Computed values

r2SCAN+rVV10 with HSE06 band edges gives the magnesium vacancy (V_Mg) in orthorhombic Ba2MgBi2 in Cmc21 (remark: further charges may be stable) a trap level Et − Ev (2-/1-) of 0.16 eV and a trap depth Ec − Et (2-/1-) of 0.80 eV.

DFT (r2SCAN) predicts that tetragonal VCrMn2 in P4/mmm has a ħω_p (intraband, unscreened) of 4.87 eV, a lowest-energy plasmon of 15.24 eV, a solar absorptance of an opaque sample of 49 %, a VLT (10 nm film) of 26 %, a spectral extent of optical hyperbolicity of 0.00 eV and a mean imaginary dielectric constant ε₂ due to interband transitions at wavelengths of 800 to 2500 nm of 15.

DFT (r2SCAN) gives Li3AsO4 in Pmn21 a B/G of 1.74, a P-wave velocity VP of 6.27 km s⁻¹, a shear sound velocity of 3.58 km s⁻¹, a mean sound speed of 3.97 km s⁻¹, a θD of 543 K and a minimum lattice thermal conductivity κ_min of 1.6 W/(m K).

DD-RSH-CAM gives gold on the tantalum site (Au_Ta) in B-tantala a trap level Et − Ev (3-/2-) of 3.44 eV, a trap depth Ec − Et (3-/2-) of 2.26 eV, a trap level Et − Ev (4-/3-) of 3.98 eV and a trap depth Ec − Et (4-/3-) of 1.73 eV.

DFT (PBEsol) predicts that orthorhombic gallium in Cmcm has a density of states within about 0.4 eV of the Fermi energy of 0.349 states/eV per atom.

r2SCAN shifted to the HSE06 gap gives orthorhombic YSb3O9 in Cmcm a long-wavelength index of refraction of 1.91, an electronic contribution to the dielectric constant of 3.65, a refractive index at 589 nm of 1.94, a Δn(λ → ∞) of 0.079, a Δn(589 nm) of 0.080 and an Abbe number Vd of 37.

DFT-LDA gives monoclinic Ta3CuAl2 in Pm a density of states within about 0.2 eV of the Fermi energy of 0.572 states/eV per atom.

DFT (r2SCAN) predicts that tetragonal IrPd12Pt3 in P4/mmm has a magnitude of the Ir spin magnetic moment with spin-orbit coupling of 0.17 μ_B, a magnitude of the Pd spin magnetic moment with spin-orbit coupling of 0.12 μ_B, a magnitude of the Pt spin magnetic moment with spin-orbit coupling of 0.13 μ_B and a total spin magnetic moment with spin-orbit coupling of 1.87 μB per formula unit.

r2SCAN+rVV10 shifted to the HSE06 gap gives orthorhombic C5H11NO in Fdd2 a direct optical absorption onset E_onset at 1 μm⁻¹ of 6.27 eV, a calculated optical absorption onset relative to Eg of 0.10 eV, a direct optical absorption onset E_onset at 10 μm⁻¹ of 6.50 eV, a direct absorption coefficient at 589 nm of 0.00 per μm and a η_max of an ideal 0.5 μm thick solar cell (direct transitions only) of 0.0 %.

r2SCAN with HSE06 band edges gives antisite magnesium on the bismuth sublattice (Mg_Bi) in monoclinic Bi2MgO4 in C2/m (defect formation energy minimized over growth conditions) a defect formation enthalpy with the Fermi energy at midgap of 1.28 eV.

r2SCAN with HSE06 band edges gives nitrogen on the sulfur site (N_S) in α′-gallium sesquisulfide in Cc (4a site at x = 0.36, y = 0.41, z = 0.12, growth conditions giving the lowest defect formation energy) a defect formation energy at the valence band maximum (q = +3) of 2.02 eV.

DFT (r2SCAN) predicts that tetragonal Y2Ni3AuSi4 in P-4m2 has a lightness (L*) of 73, a CIE 1976 a* coordinate of 2, a b* value of 0.00 and a colour coordinate C* (CIELAB) of 2.

r2SCAN+rVV10 predicts that the monoclinic perfluoropentacene (203) surface in C2/m has a surface energy per unit area of 0.12 J m⁻².

DFT (r2SCAN) predicts that orthorhombic WIr2Pt in Ama2 has a tungsten 5d density of states at the Fermi energy per eV per tungsten atom of 0.60, an iridium 5d density of states at the Fermi energy per eV per iridium atom of 0.63 and a platinum 5d density of states at the Fermi energy per eV per platinum atom of 0.48.

DFT (PBEsol) predicts that monoclinic Ge3Se4 in C2/m ((010) in-plane biaxial strain of -1.6%) has a calculated bandgap of 0.00 eV.

DFT (r2SCAN) predicts that orthorhombic Ir2PdZn8 in Immm has an imaginary part of the interband dielectric function at 3 eV of 10 and an imaginary part of the interband dielectric function at 5 eV of 8.7.

r2SCAN with spin–orbit coupling gives CrMnNi4Sn2 in R-3m an anisotropy constant K of 0.059 MJ/m³, a MAE of 0.020 meV per magnetic atom, an anisotropy field of 0.17 T, a dimensionless magnetic hardness (κ) of 0.30, an upper bound on (BH)_max of 97 kJ/m³ and a net spin magnetization of 0.90 T.

r2SCAN+rVV10 gives the (0001) surface of Bi4As2Se3 in P-3m1 (ending in Se over Bi, from the bulk band edges) a surface EA of 5.07 eV.

DFT (r2SCAN) gives orthorhombic yttrium oxyfluoride in Fddd a Vzz at the Y nucleus of 12.0 ×10²¹ V/m², an yttrium electric field gradient (EFG) asymmetry parameter of 0.53, a Vzz at the O nucleus of -0.61 ×10²¹ V/m², an oxygen electric field gradient (EFG) asymmetry parameter of 0.45, an O NQCC (absolute value) of 0.381 MHz and a max. NQR freq. (O) of 0.110 MHz.

DFT (PBEsol) predicts that monoclinic MgCdZnTe3 in Cm has a B0 of 42 GPa.

Meep, on r2SCAN+rVV10 predicts that InBi in F-43m has a dense-line contrast of the mask of 93.4 % and a two-pitch best-focus delta of the mask of 16.8 nm.

DFT (r2SCAN) predicts that tetragonal Ti9Ni2Ru18B8 in P4/mbm has a saturation magnetisation μ_0M_s of 0.092 T and a spin polarisation at the Fermi level of -4 %.

DFT (r2SCAN) gives PtB in R-3m a Vzz at the B nucleus of -0.69 ×10²¹ V/m², a boron electric field gradient (EFG) asymmetry parameter of 0.00, a B NQCC (absolute value) of 0.682 MHz and a max. NQR freq. (B) of 0.341 MHz.

r2SCAN shifted to the HSE06 gap with spin–orbit coupling predicts that LiTlPbCl4 in P21/m has a long-wavelength index of refraction of 2.04, an electronic contribution to the dielectric constant of 4.18, a refractive index at 589 nm of 2.13, a Δn(λ → ∞) of 0.112, a Δn(589 nm) of 0.125 and an Abbe number Vd of 17.

r2SCAN+D3(BJ)-ATM+SOC gives cubic MgScAg4 in F-43m a density of states within about 0.4 eV of the Fermi energy of 0.496 states/eV per atom.

DFT (r2SCAN) gives monoclinic BiNiO2F in Cc a maximum altermagnetic spin splitting of 0.37 eV, an average AM spin splitting of 0.050 eV and an energy gain of the most stable altermagnetic configuration over the lowest non-altermagnetic one of 20.2 meV per magnetic atom.

DFT (r2SCAN) predicts that NdPdAs in P63/mmc has a minimum palladium–arsenic bond distance d_min of 2.51 angstrom and a minimum neodymium–palladium bond distance d_min of 3.19 angstrom.

DFT (r2SCAN) gives monoclinic Na2CePrS4 in P2/m (remark: 4f levels left out) an E_hull of 0.0 meV/atom, a density ρ of 3.79 g/cm³ and a net magnetisation (Pr-4f moments not included) of 1 μB per formula unit.

DFT (r2SCAN) predicts that Pt2CuZn6 in C2/m has a small-sphere absorption in water over the 400–700 nm range of 18 μm²/μm³ and a small-sphere absorption in water over the 700–1350 nm range of 3.8 μm²/μm³.

BLYP gives tetragonal ordered Mg0.5Zn0.5Te in P-4m2 ((001) in-plane biaxial strain of -2.25%) a calculated smallest direct gap of 1.694 eV.

DFT (r2SCAN) gives chalcopyrite CuBSe2 a directional harmonic mean hole mass ⟨1/mh*⟩⁻¹ of 0.392 m_e.

DFT (r2SCAN) predicts that kurgantaite (SrCaB5O9Cl·H2O) has a refractive index for light polarized at θ = 45° from z and φ = 65° from x of 1.651, a refractive index for light polarized at θ = 46° from z and φ = −103° from x of 1.654 and a refractive index for light polarized at θ = 84° from z and φ = 161° from x of 1.682.